First-principles data

When Mn3CoP3 in Pnma is calculated with r²SCAN+rVV10 (remark: the magnetic order is undecided), the site magnetic moment (max.) is 3.13 μ_B, the volume magnetization μ0M is 0.00 T, the magnitude of the spin polarization at the Fermi level is 0.00 % and the E(lowest non-FM order) − E(FM) is -57.2 meV per magnetic atom.
When Hf4N3 in R3m is calculated with r2SCAN meta-GGA, the site magnetic moment (max.) is 0.10 μ_B, the volume magnetization μ0M is 0.09 T and the magnitude of the spin polarization at the Fermi level is 69 %.
We ran r2SCAN meta-GGA on V2Mn3Fe4AlSi2 in P-3m1 and found that its site magnetic moment (max.) is 2.53 μ_B, its volume magnetization μ0M is 0.00 T, its magnitude of the spin polarization at the Fermi level is 0.00 % and its E(lowest non-FM order) − E(FM) is -7 meV per magnetic atom.
When Co3Al2Si3O12 in Ia-3d is calculated with r²SCAN+U, the site magnetic moment (max.) is 2.68 μ_B, the volume magnetization μ0M is 0.00 T and the E(lowest non-FM order) − E(FM) is -1 meV per magnetic atom.
When Co4Pd3 in R-3m is calculated with r2SCAN meta-GGA, the site magnetic moment (max.) is 2.08 μ_B, the volume magnetization μ0M is 1.11 T, the magnitude of the spin polarization at the Fermi level is 68 % and the E(lowest non-FM order) − E(FM) is 8 meV per magnetic atom.
We ran r2SCAN meta-GGA on Fe3Ni4Zn in P4/mmm and found that its site magnetic moment (max.) is 3.04 μ_B, its volume magnetization μ0M is 1.46 T, its magnitude of the spin polarization at the Fermi level is 47 % and its E(lowest non-FM order) − E(FM) is 62 meV per magnetic atom.
When Li4Ni(PO4)2 in P2_1/c is calculated with r²SCAN+U (remark: the magnetic order is undecided), the site magnetic moment (max.) is 1.69 μ_B, the volume magnetization μ0M is 0.00 T and the E(lowest non-FM order) − E(FM) is 0.0 meV per magnetic atom.
When Mn15Ni16Ru in Fm-3m is calculated with r2SCAN meta-GGA, the site magnetic moment (max.) is 3.75 μ_B, the volume magnetization μ0M is 2.15 T, the magnitude of the spin polarization at the Fermi level is 49 % and the E(lowest non-FM order) − E(FM) is 28 meV per magnetic atom.
We ran r2SCAN meta-GGA on CoNiGa2 in Fm-3m and found that its site magnetic moment (max.) is 1.18 μ_B, its volume magnetization μ0M is 0.33 T, its magnitude of the spin polarization at the Fermi level is 23 % and its E(lowest non-FM order) − E(FM) is 35 meV per magnetic atom.
We ran r2SCAN meta-GGA on Ag31Cu15Hg2(PO4)16 in P1 (remark: the magnetic order is undecided) and found that its site magnetic moment (max.) is 0.39 μ_B and its volume magnetization μ0M is 0.00 T.
We ran r2SCAN meta-GGA on Ba2LuO5 in P2/c (remark: the magnetic order is undecided) and found that its site magnetic moment (max.) is 0.26 μ_B, its volume magnetization μ0M is 0.04 T and its E(lowest non-FM order) − E(FM) is 0.0 meV per magnetic atom.
We ran r2SCAN meta-GGA on Ga2IrO6 in P4_2/mnm and found that its site magnetic moment (max.) is 0.35 μ_B, its volume magnetization μ0M is 0.00 T and its E(lowest non-FM order) − E(FM) is -16 meV per magnetic atom.
We ran r2SCAN meta-GGA on LiPbNdIrO6 in P2_1 (remark: 4f moments left out) and found that its site magnetic moment (max.) is 1.01 μ_B, its volume magnetization μ0M is 0.00 T and its E(lowest non-FM order) − E(FM) is -54 meV per magnetic atom.
When Y2HfC2 in P-3m1 is calculated with r²SCAN+D4 (remark: the magnetic order is undecided), the site magnetic moment (max.) is 0.03 μ_B, the volume magnetization μ0M is 0.05 T and the magnitude of the spin polarization at the Fermi level is 16 %.
We ran r2SCAN meta-GGA on Mn5Al in C2/m and found that its site magnetic moment (max.) is 3.72 μ_B, its volume magnetization μ0M is 0.00 T and its magnitude of the spin polarization at the Fermi level is 0.00 %.
When Ba5TbTe3 in P63/mmc is calculated with r2SCAN meta-GGA (remark: 4f moments left out; the magnetic order is undecided), the site magnetic moment (max.) is 0.08 μ_B, the volume magnetization μ0M is 0.03 T and the magnitude of the spin polarization at the Fermi level is 97 %.
We ran HSE06 hybrid DFT on Mo3Zn3N in Fd-3m and found that its site magnetic moment (max.) is 0.07 μ_B and its volume magnetization μ0M is 0.04 T.
We ran r2SCAN meta-GGA on Gd2Co2Cu in Immm and found that its site magnetic moment (max.) is 7.24 μ_B, its volume magnetization μ0M is 1.60 T, its magnitude of the spin polarization at the Fermi level is 10 % and its E(lowest non-FM order) − E(FM) is -56 meV per magnetic atom.
We ran r²SCAN+U on CaFe10O16 in C222_1 and found that its site magnetic moment (max.) is 3.94 μ_B, its volume magnetization μ0M is 0.38 T and its E(lowest non-FM order) − E(FM) is -265 meV per magnetic atom.
We ran r2SCAN meta-GGA on FeNi4GaTe2 in R3m and found that its site magnetic moment (max.) is 3.27 μ_B, its volume magnetization μ0M is 0.00 T, its magnitude of the spin polarization at the Fermi level is 0.00 % and its E(lowest non-FM order) − E(FM) is -89 meV per magnetic atom.
We ran r²SCAN+rVV10 on RuO3 in P2_1/c and found that its site magnetic moment (max.) is 0.95 μ_B, its volume magnetization μ0M is 0.00 T, its magnitude of the spin polarization at the Fermi level is 0.00 % and its E(lowest non-FM order) − E(FM) is -106 meV per magnetic atom.
When LaNi4Pt in Cmmm is calculated with r²SCAN+rVV10, the site magnetic moment (max.) is 0.56 μ_B, the volume magnetization μ0M is 0.23 T, the magnitude of the spin polarization at the Fermi level is 54 % and the E(lowest non-FM order) − E(FM) is 24 meV per magnetic atom.
When VMnIn2 in P-1 is calculated with r2SCAN meta-GGA (remark: the magnetic order is undecided), the site magnetic moment (max.) is 3.23 μ_B, the volume magnetization μ0M is 0.06 T and the magnitude of the spin polarization at the Fermi level is 6 %.
We ran r2SCAN meta-GGA on Ag16Cu8RuP7Se32 in P1 (remark: the magnetic order is undecided) and found that its site magnetic moment (max.) is 0.40 μ_B, its volume magnetization μ0M is 0.01 T and its E(lowest non-FM order) − E(FM) is -1 meV per magnetic atom.